DFT results

Compound & Space group & System & Theory & Remark & Sommerfeld coefficient [mJ/(mol K²)] \\
\hline
trigonal CaMgCo$_{2}$Si$_{2}$ & P$\bar{3}$m1, #164 & - & PBEsol+DMFT & - & 17.832 \\
rhombohedral Mo$_{6}$AgSe$_{8}$ & R$\bar{3}$, #148 & - & PBEsol+DMFT & - & 33.10 \\
Rh5Fe & P4/mmm & at 15 GPa & PBEsol+DMFT & not the ground state & 34.278 \\
monoclinic Cu$_{2}$Pd$_{8}$Pt & C2/m, #12 & - & PBEsol+DMFT & - & 40.15 \\
tetragonal Mn$_{14}$CrCo & P4/mmm, #123 & - & PBEsol+DMFT & - & 88.78 \\
tetragonal SrCoZnP & P4/nmm, #129 & (101) surface, 3.5 Å slab & PBEsol+DMFT & - & 10.796 \\
orthorhombic CuSnZn$_{2}$O$_{4}$ & Imm2, #44 & under 8 GPa & PBEsol+DMFT & doubtful: the run may have ended in a false, metastable or unconverged electronic or spin state & 3.672 \\
TaNbW2B2 & Pm & - & PBEsol+DMFT & - & 5.328 \\
Nb2CSb & R-3m & - & PBEsol+DMFT & - & 7.492 \\
rhombohedral VRe & R$\bar{3}$m, #166 & - & PBEsol+DMFT & - & 4.784 \\
Pd2NiSi4 & C2/m & +0.8% uniaxial strain along [100] & PBEsol+DMFT & - & 5.530 \\
CaF2-type iron disilicide (FeSi2) & - & (111)-plane biaxial strain: -1% & PBEsol+DMFT & - & 9.240 \\
BaCoRh4P2 & Immm & - & PBEsol+DMFT & - & 14.624 \\
V2TiReS8 & Pmm2 & - & PBEsol+DMFT & - & 28.98 \\
cubic Fe$_{3}$Ge & Pm$\bar{3}$m, #221 & uniaxially strained by +2% along [001] & PBEsol+DMFT & - & 95.08 \\
cubic TiPH & F$\bar{4}$3m, #216 & - & PBEsol+DMFT & - & 2.931 \\